| Formula | Symmetry | Theory | Result |
|---|---|---|---|
| Ca3Al4B12 | I4/mmm | r2SCAN | volume of the conventional unit cell (Z = 2) 484.9 Å³ |
| Ag₂CuPd | P4/mmm | r2SCAN | volume of the conventional unit cell 61.00 Å³; number of formula units Z 1 |
| BiPO4 | Cmcm | PBEsol | volume of the conventional unit cell 320.1 Å³; number of atoms in the cell 24; volume per atom 13.34 Å³ |
| Ag₃V | Pm3̄m | PBEsol | volume of the conventional unit cell (Z = 1) 66.24 Å³; volume per atom 16.56 Å³ |
| fluorite-type YbF₂ | - | r2SCAN+rVV10 | volume of the conventional unit cell 168.0 Å³; number of atoms in the cell 12 |
| Cu₄Te₅S | Pmmn | r2SCAN | volume of the conventional unit cell 467.0 Å³; number of formula units Z 2 |
| MoWSSe₃ | C2/m | rev-vdW-DF2 | volume of the conventional unit cell 478.7 Å³; number of atoms in the cell 24; volume per atom 19.94 Å³ |
| Cu₂AgIr | Pmm2 | PBEsol | volume of the conventional unit cell (4 atoms) 54.18 Å³ |
| Mo₅Zr₂Ta | I4/mmm | HISS | volume of the conventional unit cell 273.2 Å³; number of formula units Z 2 |
| AuLaBaTe₃ | Pnma | r2SCAN+rVV10 | volume of the conventional unit cell 787.4 Å³; number of atoms in the cell 24; volume per atom 32.81 Å³ |
| UOS | P4/nmm | r2SCAN+rVV10 | volume of the conventional unit cell (Z = 2) 98.88 Å³ |
| Bi₂CuSr₇ | Cmc2₁ | r2SCAN+rVV10 | volume of the conventional unit cell (40 atoms) 1628 Å³ |